Computed values

CaMgNH (I41md) by DFT (r2SCAN) -> cell volume V 214.5 Å³, number of atoms in the cell 16